Computed values

Formula & Symmetry & Case & Method & Remark & Result \\
\hline
Ge$_2$W & I4/mmm, tetragonal & ε_[110] = -1%, uniaxial & PBEsol & - & lowest ω$_{opt}$(Γ) (< 0 if imaginary) 169.5 cm-1 \\
Co$_2$LiP$_2$ & I4/mmm, tetragonal & - & SevenNet-l3i5 (machine-learned potential) & - & lowest ω$_{opt}$(Γ) (< 0 if imaginary) 209.5 cm-1 \\
Cs$_2$GaO$_4$Sc & P2/m, monoclinic & - & HSE06 & - & lowest ω$_{opt}$(Γ) (< 0 if imaginary) 11.58 cm-1 \\
GaSbOS$_{2}$ & #129 & - & rVV10 & - & lowest ω$_{opt}$(Γ) (< 0 if imaginary) -113.3 cm-1 \\
BrF$_2$Na & P6$_3$/mmc, hexagonal & 4 GPa & r2SCAN & - & lowest ω$_{opt}$(Γ) (< 0 if imaginary) -64.28 cm-1; mean clamped-ion dielectric constant 2.487; n$_{avg}$ (long-wavelength limit, mean over directions) 1.577 \\
MnRhPtAl & F-43m & - & MACE-MPA-0 (machine-learned potential) & - & lowest ω$_{opt}$(Γ) (< 0 if imaginary) 138.8 cm-1 \\
infinite-layer CuO$_2$Sr & P4/mmm, tetragonal & - & PBEsol & - & lowest ω$_{opt}$(Γ) (< 0 if imaginary) 147.1 cm-1 \\
VSe & P63/mmc & +1% uniaxial strain along [0001] & r2SCAN & not the ground state & lowest ω$_{opt}$(Γ) (< 0 if imaginary) 148.6 cm-1 \\
HfTaIn4 & P4/mmm & +2% biaxial strain in the (001) plane, other dimensions held & HSE06 & - & lowest ω$_{opt}$(Γ) (< 0 if imaginary) 59.82 cm-1 \\
ZrNbP & I4/mmm & - & r2SCAN & - & lowest ω$_{opt}$(Γ) (< 0 if imaginary) 132.7 cm-1 \\
cubic Al$_3$Ti & - & +1% (001) biaxial strain & r2SCAN & - & lowest ω$_{opt}$(Γ) (< 0 if imaginary) 260.7 cm-1 \\
MnFe2Ge3 & Cmmm & - & PET-OMat-S (machine-learned potential) & - & lowest ω$_{opt}$(Γ) (< 0 if imaginary) 139.7 cm-1 \\
CuPSnTe & R3m, rhombohedral & at the lattice parameters of CuSnAsTe & PET-MAD-S 1.6 (machine-learned potential) & - & lowest ω$_{opt}$(Γ) (< 0 if imaginary) 46.08 cm-1 \\
CdClI & P3m1, trigonal & - & rVV10 & - & lowest ω$_{opt}$(Γ) (< 0 if imaginary) 76.92 cm-1 \\
Cu$_3$SbSe$_4$ & I$\bar{4}$2m, tetragonal & - & PET-OMAD-S (machine-learned potential) & - & lowest ω$_{opt}$(Γ) (< 0 if imaginary) 56.23 cm-1 \\
MgIn2SeS3 & P1 & +3.6% uniaxial strain along [100], other dimensions held & r2SCAN & - & lowest ω$_{opt}$(Γ) (< 0 if imaginary) 78.35 cm-1; mean clamped-ion dielectric constant 4.979; n$_{avg}$ (long-wavelength limit, mean over directions) 2.231 \\
CuIn$_4$P$_4$Se & R3m, rhombohedral & - & PBEsol & - & lowest ω$_{opt}$(Γ) (< 0 if imaginary) 30.23 cm-1 \\
AlMg$_6$Zn & Pm$\bar{3}$, cubic & - & PET-OMAD-S (machine-learned potential) & - & lowest ω$_{opt}$(Γ) (< 0 if imaginary) 80.43 cm-1 \\
Co$_6$TaTi & P4/mmm, tetragonal & - & PBEsol & - & lowest ω$_{opt}$(Γ) (< 0 if imaginary) 146.2 cm-1; ab-plane electron-phonon resistivity at room temperature 14.08 μΩ-cm; phonon resistivity ρ$_{ph}$ parallel to c at room temperature 15.38 μΩ-cm; λ$_e$-ph 0.258; mean free path of electrons at room temperature 6.636 nm \\
B19 AuTi & Pmma, orthorhombic & +1.5% biaxial strain in (001), no Poisson relaxation & PET-OMat-S (machine-learned potential) & - & lowest ω$_{opt}$(Γ) (< 0 if imaginary) 64.84 cm-1 \\
OPYZn & R$\bar{3}$m, rhombohedral & under +6.75% shear between [1$\bar{1}$00] and [11$\bar{2}$0] & r2SCAN & - & lowest ω$_{opt}$(Γ) (< 0 if imaginary) 85.61 cm-1 \\
MgLa3O & Pm-3m & - & HSE12s & - & lowest ω$_{opt}$(Γ) (< 0 if imaginary) 74.39 cm-1 \\
BC$_2$Hg$_2$ & I4/mmm, tetragonal & - & r2SCAN & - & lowest ω$_{opt}$(Γ) (< 0 if imaginary) 48.16 cm-1 \\
Hf2TaWS4Se4 & C2/m & - & rVV10 & - & lowest ω$_{opt}$(Γ) (< 0 if imaginary) 20.55 cm-1 \\
AgLaO$_3$ & Ama2, orthorhombic & - & SevenNet-l3i5 (machine-learned potential) & - & lowest ω$_{opt}$(Γ) (< 0 if imaginary) 88.27 cm-1 \\
Al$_4$BrClI$_2$Se$_4$ & P1, triclinic & - & rVV10 & - & lowest ω$_{opt}$(Γ) (< 0 if imaginary) 37.68 cm-1 \\
MnO$_3$Si & R$\bar{3}$, rhombohedral & +0.8% (0001) biaxial strain & MACE-MPA-0 (machine-learned potential) & - & lowest ω$_{opt}$(Γ) (< 0 if imaginary) 165.4 cm-1 \\
Mg$_4$Se$_5$Zn & R3m, rhombohedral & 3 GPa & PBEsol & - & lowest ω$_{opt}$(Γ) (< 0 if imaginary) 27.22 cm-1; mean clamped-ion dielectric constant 5.234; n$_{avg}$ (long-wavelength limit, mean over directions) 2.288; optical anisotropy Δn (n$_e$ − n$_o$) -0.038 \\
AlCdLa$_2$ & P4/mmm, tetragonal & - & HISS & - & lowest ω$_{opt}$(Γ) (< 0 if imaginary) 80.91 cm-1 \\
Cd2Mg2S3Se & Pmm2 & - & PET-MAD-S 1.6 (machine-learned potential) & - & lowest ω$_{opt}$(Γ) (< 0 if imaginary) 46.91 cm-1 \\
AcBiRb$_2$S$_4$ & P2/m, monoclinic & - & r2SCAN & - & lowest ω$_{opt}$(Γ) (< 0 if imaginary) -46.32 cm-1; mean clamped-ion dielectric constant 5.229; n$_{avg}$ (long-wavelength limit, mean over directions) 2.287 \\
Mo$_3$ReV$_4$ & Fmmm, orthorhombic & - & r2SCAN & - & lowest ω$_{opt}$(Γ) (< 0 if imaginary) 158.8 cm-1 \\